dmitryivanovite (Al2CaO4) was studied in r²SCAN, where its electron–LO-phonon coupling constant αe equals 2.60, its electron polaron binding energy Ep equals 161 meV, its e⁻ polaron eff. mass equals 0.73 m₀ and its ⟨ħω_LO⟩ equals 60 meV. In3TlSe4 in I422 was studied in r2SCAN+rVV10, where its formation enthalpy equals -0.6 eV atom⁻¹. Within r²SCAN, In2O3 in R3m is found to have an effective mass of electrons of 0.18 m₀. When In2O3 (cubic, Ia-3) is measured, the electron mass is 0.3 m_e. amorphous Sn29In28Ga26Si17 oxide was studied in r2SCAN+rVV10 (remark: a learned potential made the glass), where its constant-volume specific heat (harmonic approximation, 100 K) equals 0.180 J/g·K, its constant-volume specific heat (harmonic approximation, 150 K) equals 0.265 J/g·K, its constant-volume specific heat (harmonic approximation, 200 K) equals 0.333 J/g·K, its constant-volume specific heat (harmonic approximation, 250 K) equals 0.385 J/g·K, its constant-volume specific heat (harmonic approximation, 300 K) equals 0.424 J/g·K and its constant-volume specific heat (harmonic approximation, 400 K) equals 0.477 J/g·K. CoAgBa2N2 in Pmmm was studied in r²SCAN (remark: without scattering by electrons or spins), where its lattice thermal conductivity along the a axis at room temperature from the Boltzmann transport equation with r2SCAN equals 13.38 W m-1 K-1, its κ_lat,b (300 K, BTE, r2SCAN) equals 4.69 W m-1 K-1, its κL along c at room temperature (r2SCAN-BTE) equals 2.13 W m-1 K-1, its directionally averaged lattice thermal conductivity κl at room temperature for a monoisotopic composition (Peierls–Boltzmann equation, r2SCAN) equals 6.75 W m-1 K-1 and its r2SCAN Boltzmann-transport lattice thermal conductivity κl along the best-conducting direction at room temperature equals 13.38 W m-1 K-1. Fr2YAgI6 in Fm-3m was studied in r2SCAN+rVV10, where its E_hull equals 12 meV per atom, its theoretical density equals 5.41 g/cm3 and its SOC-corrected formation energy equals -1.407 eV atom⁻¹. Within r²SCAN, RhTiGe in P-62m is found to have a formation enthalpy of -0.8 eV atom⁻¹. Within LDA (VWN), RhLiSe2 in P-3m1 is found to have a hole effective mass (harmonic mean over directions) of 1.022 m₀. V_K in NaKTe in Pnma (growth conditions most conducive to defect formation) was studied in r2SCAN+rVV10 with HSE06 band edges (remark: further charges may be stable), where its formation energy in the 0 charge state with the Fermi level at the valence band maximum equals 0.95 eV and its formation energy in the -1 charge state with the Fermi level at the valence band maximum equals 1.63 eV. Y6AgTe3Se2 in C2/m was studied in r2SCAN+rVV10, where its minimum Ag–Y interatomic distance equals 2.87 Å, its minimum Y–Se interatomic distance equals 2.90 Å and its minimum Y–Te interatomic distance equals 3.08 Å. Within r²SCAN, Na2ThF6 in P321 is found to have a principal EFG component Vzz at the Na site of 0.83 ×10²¹ V/m², an EFG asymmetry (Na) of 0.00, a magnitude of the Na quadrupole coupling constant of 2.08 MHz, a maximum sodium nuclear quadrupole resonance (NQR) frequency of 1.04 MHz, a principal EFG component Vzz at the Th site of -1.43 ×10²¹ V/m² and an EFG asymmetry (Th) of 0.00. Within MACE-MPA-0 (machine-learned potential), Sc4O in Pm-3m is found to have a lowest zone-center optical phonon frequency (negative if imaginary) of 157.2 cm⁻¹.